First-principles data

| formula | space group | case | method | result |
|---|---|---|---|---|
| RhBiSb | P21/c | - | DFT-r2SCAN | formation energy from the elements -0.31 eV per atom |
| CaMgAg | Cmcm | - | DFT-r2SCAN | electronic DOS at the Fermi energy 0.51 per eV per atom |
| calcium copper platinum silicide CaCuPtSi₂ | I4̄m2, no. 119 | - | vdW-DF3-opt1 | V/N 16.6 Å³ per atom |
| LuNaP₂S₆ | P1̄, no. 2 | (1̄12) face, outermost layer S (out of 3 S), subsurface S, 2 S (out of 3 S) and S | DFT-r2SCAN | Δz of surface S (positive away from the slab center) -0.38 angstrom |
| intermetallic BaAu₂AlSn | P4/nmm, no. 129 | 0.5 GPa | DFT-r2SCAN | DOS near E_F (about ±0.2 eV) 0.506 states/eV per atom |
| Zr6RuAl2 | P-62m | - | DFT-r2SCAN | R(450 nm) 53 %; R(550 nm) 52 %; R(633 nm) 51 %; R(650 nm) 50 % |
| strontium gallium tantalum oxide SrGaTaO₅ | C2/c, no. 15 | - | DFT-HSE06 | calculated energy band gap 5.27 eV |
| C23H12F3NO6S4 | P-1 | - | DSH | calculated energy band gap 2.87 eV |